Calculated properties

r2SCANh run on ZnI3 in C2, #5 finished: unit cell volume = 683.4 Å³, number of atoms in the cell = 16
DFT-r2SCAN run on Sr3In2O5Se in P4/mmm, #123 finished: cell volume V (11 atoms) = 192.7 Å³
PBE0 run on chalcopyrite CuBSe2 in I-42d, #122 finished: volume of the conventional unit cell = 271.3 Å³, number of atoms in the cell = 16
DFT-HSE06 run on Rb2In2As2O in C2/m, #12 finished: cell volume V (14 atoms) = 392.6 Å³